Simulation summary

* BaGa2Ni3 in C2/m: r2SCAN mean Bader basin volume (Ba) 28.6 Å³, mean Bader basin volume (Ni) 15.0 Å³, mean Bader basin volume (Ga) 18.6 Å³
* SSeSi in Ima2, at T = 600 K: r2SCAN+rVV10 cubic forces at classical thermal displacements percent of harmonic 22, four phonon percent of heat carrying phonons scattering 36, tunnelling percent of conductivity 6
* ordered Cd0.75Hg0.25S in Amm2: WC theoretical smallest direct gap 0.436 eV
* Bi4Pd5 in I4/m: r2SCAN absorption of a small sphere in water (400 to 700 nm) 18 μm²/μm³, absorption of a small sphere in water (700 to 1350 nm) 4.0 μm²/μm³
* monolayer α-In2Se3 (octahedral In down) in contact with TaC(100): r2SCAN+rVV10 (remark: the sheet didn't stay whole) unrelaxed work of separation 1.40 J/m², spacing 2.78 Å, work function of the contact 3.64 eV
* Ag3Pt(11-20) surface in R-3m, 4.2 Å thick layer: r2SCAN+SOC density of states within about 0.2 eV of the Fermi level 0.528 states/eV per atom
* Ta3AlC2(0001) deposited on Rb2Te(111): r2SCAN+rVV10 with HSE06 band edges (remark: this method failed a lab check: a barrier's change between two metals on one substrate) electron barrier -0.171 eV, hole barrier 2.69 eV
* Ag3BiCl7(4 0 -1) surface in Cm: r2SCAN+rVV10 (remark: may be polar) surface energy 0.22 J/m2